Computed values

LDA predicts that Pb4SnS3TeSe in Imm2 has a cell volume of 535.2 Å³ and a number of atoms in the cell of 20.
r2SCAN+rVV10 gives lithium selenoindate in Ibam a cell volume of 386.1 Å³ and a number of atoms in the cell of 16.
PET-OMat-S (machine-learned potential) predicts that Li2CdSiGe2 in R3m has a cell volume (hexagonal axes) of 348.9 Å³ and a number of atoms in the cell of 18.
r2SCAN predicts that MgZrGa2 in P4/mmm has a cell volume (Z = 1) of 71.32 Å³ and a volume per atom of 17.83 Å³.
MEAM (force field) gives MoPt2 in Immm a cell volume (6 atoms) of 89.28 Å³.
PBE gives V2GeSn in R3m a cell volume (hexagonal axes) of 234.7 Å³ and a number of atoms in the cell of 12.
r2SCAN predicts that Cr3CoAl4 in P4/mmm has a cell volume (8 atoms) of 106.3 Å³ and a volume per atom of 13.29 Å³.
LDA predicts that Ti3Cu4Ge2 in P-62m has a cell volume (9 atoms) of 120.6 Å³ and a volume per atom of 13.40 Å³.
r2SCAN gives BaVN2 in Cmce a cell volume of 528.6 Å³ and a number of formula units Z of 8.
r2SCAN+U gives FeVF6 in R-3 a cell volume (hexagonal axes) of 300.0 Å³ and a number of atoms in the cell of 24.
r2SCAN+rVV10 predicts that Ba4SnSiS8 in Pmc21 has a cell volume of 770.3 Å³, a number of formula units Z of 2 and a volume per atom of 27.51 Å³.
MACE-MPA-0 (machine-learned potential) predicts that BaMn2NP in Cmcm (remark: not the ground state) has a cell volume (20 atoms) of 317.8 Å³.